Simulation summary

tetragonal CsBe₄As₃ (space group P4/mmm) by r2SCAN → unit-cell volume (Z = 1) 151.2 Å³
NbNi3 (space group P21/m) by PBEsol → unit cell volume 190.2 Å³, number of formula units Z 4